Simulation summary

r2SCANh run on trigonal LiIrS₂ in P3̄m1, no. 164 finished: unit cell volume = 63.16 Å³, number of atoms in the cell = 4
r²SCAN run on hexagonal HfN in P6₃/mmc, no. 194 finished: volume of the conventional unit cell = 46.45 Å³, number of formula units Z = 2
PET-OMat-S (machine-learned potential) run on rhombohedral MgZnSe₂ in R3̄m, no. 166 finished: volume of the conventional unit cell (hexagonal axes) = 242.6 Å³, number of atoms in the cell = 12
r2SCAN+rVV10 run on BiSnGeO5 in P1 finished: unit cell volume = 795.5 Å³, number of atoms in the cell = 64
SevenNet-0 (machine-learned potential) run on trigonal KMgBiH₆ in P3m1, no. 156 (remark: doubtful: it relaxed to a cell whose proportions differ from the given one's by over 8%) finished: unit-cell volume = 120.9 Å³, number of formula units Z = 1, volume per atom = 13.43 Å³
r²SCAN run on cubic PdAgZnGa in F4̄3m, no. 216 finished: unit-cell volume (Z = 4) = 239.6 Å³
r²SCAN run on trigonal Na₂BaNiH₈ in P3̄m1, no. 164 finished: volume of the conventional unit cell (Z = 1) = 148.0 Å³
r²SCAN run on LaLuScMg3 in I4/mmm finished: unit-cell volume = 641.8 Å³, number of atoms in the cell = 24, volume per atom = 26.74 Å³
PET-OMAD-S (machine-learned potential) run on tetragonal YScPt₂Sb₂ in P4̄m2, no. 115 finished: cell volume V (6 atoms) = 132.5 Å³
r²SCAN run on tetragonal Mn₂FeSi in P4/nmm, no. 129 finished: conventional cell volume = 95.28 Å³, number of formula units Z = 2, volume per atom = 11.91 Å³
r2SCAN+D3(BJ) run on trigonal Ga₂TeSe in P3̄m1, no. 164 finished: volume of the unit cell (8 atoms) = 219.3 Å³
r2SCAN+rVV10 run on monoclinic C₈H₂₂Br₂Si₃ in C2/c, no. 15 finished: conventional cell volume = 1498 Å³, number of formula units Z = 4, volume per atom = 10.70 Å³
r²SCAN run on Y2Sc3Pd4Si6 in Immm finished: unit-cell volume = 528.0 Å³, number of atoms in the cell = 30, volume per atom = 17.60 Å³
r²SCAN run on rhombohedral CaTh₂Sc in R3̄m, no. 166 finished: conventional cell volume (hexagonal axes, Z = 3) = 380.5 Å³
PET-OMat-S (machine-learned potential) run on Pt2Ge in P63/mmc finished: cell volume = 96.05 Å³, number of atoms in the cell = 6
r²SCAN run on TaVO5 in P4/n finished: unit cell volume (Z = 2) = 181.7 Å³, volume per atom = 12.98 Å³
PBE0 run on monoclinic RbBa₂P₅O₁₅ in Pc, no. 7 finished: unit-cell volume = 710.7 Å³, number of formula units Z = 2
r²SCAN run on antiperovskite Mn₃ZnN in Pm3̄m, no. 221 finished: cell volume (5 atoms) = 61.30 Å³
optB88-vdW run on tetragonal NbFe₂ in I4/mmm, no. 139 finished: unit-cell volume = 81.60 Å³, number of formula units Z = 2, volume per atom = 13.60 Å³
PET-OMAD-S (machine-learned potential) run on trigonal CdPbTe₂ in P3m1, no. 156 finished: unit cell volume (Z = 1) = 158.7 Å³
revTPSS run on TaFe2 in P63/mmc finished: unit cell volume (12 atoms) = 150.6 Å³
MACE-MPA-0 (machine-learned potential) run on monoclinic Si₃CSn₂ in Cm, no. 8 finished: unit cell volume (12 atoms) = 233.4 Å³
SCAN run on trigonal ZrW₂Mo₂C₅ in P3m1, no. 156 finished: cell volume (10 atoms) = 108.2 Å³
r²SCAN run on monoclinic K₂Hf(BO₃)₂ in P2₁/m, no. 11 finished: cell volume = 302.5 Å³, number of atoms in the cell = 22